DFT results

monoclinic RuY$_2$O$_6$ [C2/c] by PET-OMat, harmonic, on a structure that the potential relaxed and DFT didn't => lowest Γ-point optical phonon frequency from a machine-learned potential (negative if imaginary) 86 1/cm, ω$_{max}$(Γ) (MLIP, no LO-TO splitting) 799 1/cm, phonon ω$_{min}$ over cell-doubling q (ML potential, < 0 if imaginary) 45 1/cm, frequency of the most unstable phonon mode with a machine-learned interatomic potential (negative, or 0 if all modes are stable) 0 1/cm, maximum phonon frequency (machine-learning potential) 799 1/cm, average vibrational frequency calculated with a machine-learned force field 331 1/cm
tetragonal BiAu$_4$Pd$_3$ [I4/mmm] by r²SCAN (remark: metallic, and in good metals electrons carry most of the heat) => K/G 6.63, longitudinal wave velocity 3.28 km s⁻¹, transverse elastic wave velocity v$_t$ 1.16 km s⁻¹, average speed of sound 1.32 km s⁻¹, Debye temperature (Θ$_D$) 151 K, minimum lattice contribution to the thermal conductivity 0.46 W/(m K)
tetragonal NiBaC$_2$ [P4$_1$], temperature: 600, bands: hse06, carriers: holes, doping: 19 by AMSET without the carriers' screening of phonons (r2SCAN's bands fitted to HSE06's, with spin-orbit coupling) => Seebeck coefficient calculated with AMSET at 600 K and a hole concentration of 10¹⁹ cm⁻³ 577 μV/K, maximum p-type power factor at 600 K from AMSET 20.1 μW/(cm K²), doping-optimised p-type AMSET power factor along the most favourable axis at 600 K 30.6 μW/(cm K²), AMSET p-type PF_best/PF_worst at 600 K and the optimal doping for the best axis 2.1, ZT_max (p-type, T = 600 K, κ$_{ph}$ assumed) 0.79
2H-TaS2 [P63/mmc], Rh substituting for Ta, 1 in 8 by rVV10 (remark: doubtful: the cells may differ in a second way, such as a distortion that only some of them made, so their differences needn't come from the stated change) => mean density of states in a window of roughly ±0.4 eV centred on E$_F$ 0.436 states/eV per atom
orthorhombic AlZn$_2$Cu$_3$ [Cmmm] by r²SCAN => reflectance at 450 nm 59 %, reflectance at 550 nm 51 %, reflectance at 633 nm 43 %, reflectance at 650 nm 41 %
tetragonal Ga$_5$PdRu$_4$ [P4/mmm] by r²SCAN => atomic volume 13.7 A^3/atom
monoclinic Nb$_2$TiTe$_2$Se$_4$ [Cm] by r2SCAN+rVV10 => atomic volume 24.2 A^3/atom
hexagonal V$_3$Ta$_2$Si [P6$_3$/mmc] by r²SCAN => N(E$_F$) with SOC 0.93 per eV per atom, E$_{coh}$ (SOC) 5.97 eV/atom